formula	space group	functional	result
Ta3Ti	Cmmm	PET-MAD-S 1.6 (machine-learned potential)	volume of the conventional unit cell (8 atoms) 143.3 Å³; volume per atom 17.91 Å³
Ca3Ag2F8	P2/m	HSE	volume of the conventional unit cell (13 atoms) 242.5 Å³
R-niobium pentoxide	-	HSE	volume of the conventional unit cell 194.6 Å³; number of atoms in the cell 14
Fe2TeF4	I4/mmm	r²SCAN+U	volume of the conventional unit cell (14 atoms) 335.3 Å³